{"compound": "C7H8CuIN2O", "space_group": "P-1, #2", "method": "r2SCAN+rVV10", "hole mass along an axis tilted 11° from [1−11] [mₑ]": 14, "hole mass along an axis tilted 13° from [10−1] [mₑ]": 20, "hole effective mass at 14° from the normal to the ac plane [mₑ]": 45}
{"compound": "HfSnSe2Te2", "space_group": "P-3m1", "system": "Ta substituting for Hf, 1 in 4", "method": "r2SCAN+D3(BJ)", "lattice parameter a [angstrom]": 3.857, "cell parameter along the c axis [angstrom]": 12.96, "average nearest-neighbor distance at the 6-coordinate dopant site [angstrom]": 2.815, "change in average atomic volume [%]": -1.964}
{"compound": "MnCo4Al3", "space_group": "Im-3m, #229", "system": "double counting: fixed, kelvin: 600", "method": "r2SCAN+DMFT at 600 K with a fixed double counting, paramagnetic", "Eg (DMFT, paramagnetic) [eV]": 0.0, "maximum single-axis long-lived local moment of the paramagnetic phase from DMFT [Bohr magnetons]": 3.16, "largest instantaneous local magnetic moment along one axis from DMFT [Bohr magnetons]": 3.40}
{"compound": "CuGaSi2As4", "space_group": "I-4, #82", "system": "(103) slab", "method": "r2SCAN+rVV10", "surface energy γ [J/m^2]": 1.01}
{"compound": "BaLaAuS3", "space_group": "Cmcm, #63", "system": "CB electrons", "method": "r2SCAN+SOC", "Seebeck coefficient α for a doping density of 1e+18/cm³ at 600 K [uV/K]": -631, "Seebeck coefficient α for a doping density of 1e+19/cm³ at 600 K [uV/K]": -433, "Seebeck coefficient α for a doping density of 1e+20/cm³ at 600 K [uV/K]": -242, "Seebeck coefficient α for a doping density of 1e+21/cm³ at 600 K [uV/K]": -86}
{"compound": "V2O3(SeO4)2", "space_group": "C2/c, #15", "system": "Co-for-vanadium substitution, in equilibrium with the phases into which the crystal would decompose", "method": "r2SCAN with HSE06 band edges", "energy of formation for net charge +4 with the electron chemical potential at the VBM [eV]": -2.06, "energy of formation for net charge +3 with the electron chemical potential at the VBM [eV]": -1.73, "energy of formation for net charge +1 with the electron chemical potential at the VBM [eV]": -0.49, "energy of formation for net charge 0 with the electron chemical potential at the VBM [eV]": 1.36, "energy of formation for net charge -1 with the electron chemical potential at the VBM [eV]": 3.55, "energy of formation for net charge -2 with the electron chemical potential at the VBM [eV]": 8.05}
{"compound": "6R-tantalum diselenide", "method": "r2SCAN+rVV10", "C11 [GPa]": 161, "C12 [GPa]": 40.2, "C13 [GPa]": 10.6, "C33 [GPa]": 47.4, "C44 [GPa]": 14.3, "C14 [GPa]": 4.4}
{"compound": "NpSb", "space_group": "Fm-3m", "method": "r2SCAN+rVV10", "density of states at the Fermi energy including spin-orbit interaction [per eV per atom]": 0.19}
{"compound": "RbInS2", "space_group": "C2/c, #15", "method": "MS2", "theoretical min. direct gap [eV]": 2.58}
{"compound": "CaPdF6(11-20) covered by BaNb4O6(001)", "method": "r2SCAN+rVV10 with HSE06 band edges", "remark": "this method failed a lab check: a barrier's change between two metals on one substrate", "electron barrier height [eV]": 0.655, "hole barrier height [eV]": 3.78}
{"compound": "CaRuAl2", "space_group": "P4/mmm, #123", "method": "HSE06", "theoretical VBM–CBM gap [eV]": 0.00}
{"compound": "Ta2CuZn", "space_group": "P4mm", "method": "r2SCAN", "plasma energy [eV]": 5.85, "square root of the mean-square Fermi velocity [×10⁵ m/s]": 5.71, "figure of merit ρ0λ [×10⁻¹⁶ Ω m²]": 8.95, "lowest plasma frequency ωp [eV]": 4.88, "ħω_p (max) [eV]": 6.28, "resistivity–mean free path product along the best axis [×10⁻¹⁶ Ω m²]": 7.42}
{"compound": "BaGaSn2", "space_group": "P21/m, #11", "method": "r2SCAN", "C11 [GPa]": 51.3, "C12 [GPa]": 40.5, "C13 [GPa]": 19.9, "C22 [GPa]": 60.4, "C23 [GPa]": 36.1, "C33 [GPa]": 76.9}
{"compound": "La5Si3 contact on silicon(111), with Se segregation", "method": "r2SCAN with HSE06 band edges", "remark": "this method failed its lab check", "electron barrier height [eV]": 0.39, "hole barrier height [eV]": 0.73}
{"compound": "HfMn6Sn6", "space_group": "P6/mmm, #191", "method": "r2SCAN", "bulk modulus B [GPa]": 66}
{"compound": "Ni5O4(AsO4)2", "space_group": "P-1", "method": "r2SCAN", "shear elastic modulus [GPa]": 59, "Young's modulus [GPa]": 151}
{"compound": "monoclinic hafnia", "space_group": "P21/c, #14", "system": "Y-for-Hf substitution complexed with a missing O atom", "method": "r2SCAN", "remark": "at or just beyond a band edge in HSE06", "(-2/-3) charge transition level above the VBM [eV]": 4.96}
{"compound": "InAlAs2", "space_group": "R3m, #160", "method": "r2SCAN and r2SCAN+rVV10", "maximum Pockels coefficient r_max [pm/V]": 2.64, "maximum electro-optic figure of merit n³r [pm/V]": 82.2, "maximum n³r/ε with ε along the applied field [pm/V]": 6.73}
{"compound": "CoTi4(PO4)6", "space_group": "R-3, #148", "method": "r2SCAN+U", "u_rms of O along c at 298 K [angstrom]": 0.099, "root mean square atomic displacement (O, ⊥ c, 298 K) [angstrom]": 0.099}
{"compound": "La3Y13O24", "space_group": "C2, #5", "method": "r2SCAN", "upper-bound estimate of the polarization reversal barrier Eb [meV atom⁻¹]": 168, "polar well depth ΔE per atom (upper bound) [meV atom⁻¹]": 168, "upper bound on the ideal switching field [MV/cm]": 57.6, "nonpolar reference energy per atom above the polar state [meV atom⁻¹]": 168}
{"compound": "Sr3AlN3", "space_group": "P63/m, #176", "method": "r2SCAN", "electron effective mass in the ab plane [mₑ]": 0.21, "electron effective mass along [001] [mₑ]": 0.42}
{"compound": "copper(I) chloride (110)/lanthanum chromite (001)", "method": "r2SCAN+rVV10", "ideal work of separation [J/m^2]": 1.23, "minimum atom–atom distance between film and substrate [angstrom]": 1.84, "interfacial dipole [eV]": 0.444}
{"compound": "C18H32N8O6PtS4", "space_group": "P-1, #2", "method": "r2SCAN+rVV10", "hole effective mass at 7° from the normal to the ac plane [mₑ]": 13, "effective mass of holes at 11° to the ab-plane normal [mₑ]": 29, "hole effective mass mh* at 7° from [100] [mₑ]": 46}
{"compound": "Mg0.6875Hg0.3125Se/indium phosphide interface on a (110) InP substrate", "method": "HSE06+SOC", "remark": "this method failed a lab check: barrier for electrons", "conduction-band edge of InP above that of Mg0.6875Hg0.3125Se [eV]": 0.041}